Within r²SCAN shifted to the HSE06 gap, Rb2CrAgH6 [P-3m1] is found to have a zero-frequency electronic refractive index of 1.83, a high-frequency relative permittivity of 3.36, a real part of the complex refractive index at 589 nm of 1.91, an optical anisotropy Δn in the long-wavelength limit of 0.260, a Δn at 589 nm of 0.330 and an Abbe number V<sub>d</sub> of 15.

V<sub>2</sub>ICl<sub>5</sub> [P1, triclinic] was studied in r²SCAN+U+rVV10 shifted to the HSE06 gap, where its zero-frequency electronic refractive index equals 2.03, its high-frequency relative permittivity equals 4.12, its real part of the complex refractive index at 589 nm equals 2.17, its optical anisotropy Δn in the long-wavelength limit equals 0.234, its Δn at 589 nm equals 0.349 and its photon energy at which the direct absorption coefficient reaches 1 μm⁻¹ equals 2.47 eV.